DFT results

Formula & Space group & Theory & Result \\
\hline
Zn₃STe₂ & P6₃mc & DFT (PBEsol) & cell volume (12 atoms) 299.2 Å³ \\
TaNiTe₂ & Pmna & r2SCAN+rVV10 & cell volume 363.4 Å³; number of formula units Z 4; volume per atom 22.71 Å³ \\
Al₆PAs₅ & R3 & DFT (PBEsol) & cell volume (hexagonal axes, 36 atoms) 809.4 Å³ \\
K5AgO2S & P4/mmm & DFT (PBEsol) & cell volume (Z = 1) 243.5 Å³ \\
Mg2WRh3 & P4/mmm & MACE-MPA-0 (machine-learned potential) & cell volume 91.51 Å³; number of atoms in the cell 6 \\
Ag2Pb & P6/mmm & r2SCAN meta-GGA & cell volume 65.30 Å³; number of formula units Z 1; volume per atom 21.77 Å³ \\
UB2O6 & Fmm2 & r2SCAN+rVV10 & cell volume (36 atoms) 593.6 Å³ \\
BaCr₂RuO₆ & Cmcm & r2SCAN+U & cell volume (40 atoms) 566.0 Å³ \\